Simulation summary

At the r²SCAN level, Ba2Zn4Ga3Si in #115 shows a Bader volume averaged over Ba sites of 25.8 Å³, a Bader volume averaged over Zn sites of 18.8 Å³, a Bader volume averaged over Ga sites of 22.0 Å³ and a Bader volume averaged over Si sites of 23.3 Å³.